crystal & symmetry & method & result \\
\hline
Cu3Ge & P63/mmc & r2SCAN meta-GGA & conventional cell volume (Z = 2) 99.04 Å³ \\
hexagonal close-packed lutecium & - & DFT (PBEsol) & unit cell volume (2 atoms) 54.91 Å³ \\
Mg2ZnSe2S & Cmc21 & r2SCAN meta-GGA & unit cell volume (24 atoms) 571.0 Å³; volume per atom 23.79 Å³ \\
Ga5P4Sb & R3m & DFT-LDA & unit cell volume (hexagonal axes) 636.6 Å³; number of atoms in the cell 30 \\
Al$_3$InPAs$_3$ & Pmm2, #25 & optB88-vdW & conventional cell volume (8 atoms) 193.6 Å³ \\
Zn$_4$Pd$_4$Mg$_5$ & I4/m, #87 & r2SCAN meta-GGA & unit-cell volume (Z = 2) 434.2 Å³ \\
GeSiO$_4$ & P$\bar{4}$2$_1$m, #113 & DFT (PBEsol) & volume of the conventional unit cell 104.4 Å³; number of atoms in the cell 12 \\
NaSmP2S6 & P21/c & DFT (PBEsol) & volume of the conventional unit cell 859.2 Å³; number of atoms in the cell 40 \\
CO2 & I-42d & rev-vdW-DF2 & volume of the conventional unit cell (Z = 4) 92.71 Å³ \\
TlPd$_3$MgNa & P$\bar{6}$m2, #187 & r2SCAN meta-GGA & unit-cell volume (Z = 1) 122.3 Å³; volume per atom 20.39 Å³ \\
AgBiSF2 & Cmcm & DFT-LDA & volume of the conventional unit cell (20 atoms) 365.2 Å³ \\
ScMnO$_3$ & R3m, #160 & r2SCAN+U+rVV10 & unit cell volume (hexagonal axes, 15 atoms) 165.9 Å³ \\
NbLaBa$_2$O$_6$ & I4/m, #87 & MACE-MPA-0 (machine-learned potential) & volume of the unit cell (20 atoms) 333.5 Å³; volume per atom 16.68 Å³ \\
InMgSrLa & F$\bar{4}$3m, #216 & BEEF-vdW & volume of the conventional unit cell 528.7 Å³; number of atoms in the cell 16; volume per atom 33.04 Å³ \\
Rh2S & Fm-3m & DFT (PBEsol) & volume of the conventional unit cell (12 atoms) 168.2 Å³ \\
Pt2Mo-type MoNi2 & Immm & PET-MAD-S 1.6 (machine-learned potential) & unit cell volume 72.28 Å³; number of atoms in the cell 6 \\
Mg3Sb2 & P-3m1 & MS2 & volume of the conventional unit cell (Z = 1) 129.4 Å³ \\
Ag$_4$P$_2$S$_7$ & C2/c, #15 & r2SCAN+rVV10 & volume of the conventional unit cell 1077 Å³; number of atoms in the cell 52 \\
TaNb2W4Mo & R-3m & DFT (PBEsol) & volume of the unit cell (hexagonal axes) 389.6 Å³; number of formula units Z 3; volume per atom 16.23 Å³ \\
beta-indium(II) selenide & P6$_3$/mmc, #194 & rev-vdW-DF2 & unit-cell volume 240.3 Å³; number of atoms in the cell 8 \\
Ga$_2$InPAs$_2$ & I$\bar{4}$m2, #119 & DFT (PBEsol) & cell volume V 282.1 Å³; number of formula units Z 2; volume per atom 23.51 Å³ \\
cubic lanthanum gallium oxide & - & DFT (PBEsol) & unit cell volume (Z = 1) 57.86 Å³ \\
Nb$_2$CN & P6$_3$/mmc, #194 & DFT (PBEsol) & cell volume V (Z = 2) 87.85 Å³ \\
cesium dibromoiodate(I) & R$\bar{3}$m, #166 & r2SCAN+rVV10 & cell volume V (hexagonal axes) 460.4 Å³; number of atoms in the cell 12 \\